Nb3Mn2Fe (P4/mmm) / DFT-r2SCAN / 400–700 nm absorption cross section per volume of a sphere in water in the small-particle limit: 8.0 μm²/μm³ / 700–1350 nm absorption cross section per volume of a sphere in water in the small-particle limit: 2.9 μm²/μm³
Pt5GeAs (P4/mmm) / DFT-r2SCAN / product of resistivity and electron mean free path along the least favourable axis: 18.6 ×10⁻¹⁶ Ω m²
K3NdP2S8 (P21/c) / r2SCAN+rVV10 / electron effective mass at 23° from the a axis: 0.69 m_e / effective electron mass at 21° to the [10−1] direction: 1.3 m_e
chalcopyrite CuGaTe2 (I-42d) / DFT-HSE06 / calculated lowest direct bandgap: 1.33 eV / calculated Eg (with SOC): 1.09 eV / crystallographic density Dx: 5.83 g/cm3 / energy above the convex hull of competing phases: -73 meV per atom; vs experiment: band gap 1.2 eV (chalcopyrite, 300 K), band gap 1.24 eV (300 K, p-type), density 5.99 g/cm³ (chalcopyrite)